Simulation summary

An O-for-As substitution in ordered ZnGeAs1.5P0.5 (space group #5) (under growth conditions most conducive to the defect, on the 2a site at (0, 0.74, 0)) was studied in r2SCAN with HSE06 band edges (remark: further charges may be stable), where its formation energy with Fermi level at valence band top (charge +1) equals 1.65 eV, its formation energy with Fermi level at valence band top (charge 0) equals 2.28 eV and its formation energy with Fermi level at valence band top (charge -1) equals 2.78 eV.

CaFeSiO5 (space group #15) was studied in r2SCAN+U (remark: elastically unstable), where its elastic constant (C46) equals 7.0 GPa.

NaGd(NH2)4 (space group #15) was studied in DFT-r2SCAN, where its quadrupole coupling size (Gd) equals 199 MHz and its highest NQR line (Gd) equals 114 MHz.

Pt2CdGe (space group #59) was studied in DFT-r2SCAN, where its volume equals 18 Å³ per atom.

Within PET-OMat-S (machine-learned potential), ordered Cd0.5Hg0.25Zn0.25Se (space group #8) (+1.6% equibiaxial strain in (001), other strain components zero) is found to have an energy relative to the unstrained cell of 4.452 meV/atom and a mean in-plane stress, positive in tension of 1.517 GPa.

SnV2O6 (space group #12) was studied in r2SCAN+U and HSE06, where its electronic permittivity equals 5.69, its ionic permittivity equals 18.1, its refractive index equals 2.38, its birefringence equals 0.391, its reflectance below the gap equals 0.167 and its electronic polarisability equals 14.7 Å³ per formula unit.

Within DFT-r2SCAN, AlB2-type CrB2 is found to have a mean linear thermal expansion at 300 K of 6.7 ppm/K, a mean linear thermal expansion from 300 to 1000 K of 8.9 ppm/K, a fully quasi harmonic thermal expansion at 300 K of 6.9 ppm/K, a mean Gruneisen parameter at 300 K of 1.30, a thermal pressure at 300 K of 4.3 MPa/K and a zero point swelling of 1.07 % of volume. Experiment gives CrB2 (P6/mmm) a linear thermal expansion coefficient of 10.5 10⁻⁶/K (hexagonal).

ordered ScSbSe1.5Te1.5 (space group #44) was studied in DFT-HSE06 (remark: doubtful: it includes the strain energy of another functional's geometry), where its formation energy equals -0.6 eV per atom.

BiMg2Se3F (space group #1) was studied in r2SCAN+rVV10, where its net magnetic moment equals 0.0 μB per atom.

Within r2SCAN+rVV10 with HSE06 band edges, Co(0001) on Zr-ended CaZrO3(010) (orthorhombic perovskite structure) is found to have an electron barrier of 2.33 eV.

Ge substituting for C (next to 4 W) in W2TiSiC4 (space group P3m1) (1 in 16) was studied in DFT-r2SCAN (remark: doubtful: the average over energy may be far from the value at the Fermi level itself, and can even change the other way), where its density of states within about 0.4 eV of the Fermi level equals 0.438 states/eV per atom.

Within DFT-r2SCAN, IrPSe (space group #29) is found to have a nearest neighbours (P–Se) of 2.33 Å and a nearest neighbours (Ir–P) of 2.34 Å.

Within DFT-HSE06, Sr3Mn2PuO9 (space group #12) is found to have a sizes of the largest moments within atomic spheres (Mn) of 2.99 μB, a sizes of the largest moments within atomic spheres (Pu) of 2.84 μB and a sizes of the largest moments within atomic spheres (O) of 0.13 μB.

Sr5As4 (space group #64) was studied in r2SCAN+rVV10, where its electrons per atom (filled shells, As 4s) equals 1.8, its band centre from the valence band top (filled shells, As 4s) equals -9.69 eV, its electrons per atom (filled shells, As 4p) equals 4.7 and its band centre from the valence band top (filled shells, As 4p) equals -1.65 eV.

Within r2SCAN+U+rVV10, alpha-VTeO4 (space group P21/c) is found to have an elastic constant (C11) of 38.7 GPa, an elastic constant (C12) of 29.1 GPa, an elastic constant (C13) of 49.4 GPa, an elastic constant (C22) of 112 GPa, an elastic constant (C23) of 4.7 GPa and an elastic constant (C33) of 185 GPa.

Within r2SCAN+rVV10, amorphous Si0.84Ca0.16O1.38N0.3 (remark: a learned potential made the glass) is found to have a Cahill-Pohl minimum thermal conductivity at 300 K of 1.1 W/(m K), a Cahill-Pohl minimum thermal conductivity at high temperature of 1.3 W/(m K), a longitudinal speed of sound of 6.43 km/s and a transverse speed of sound of 3.70 km/s.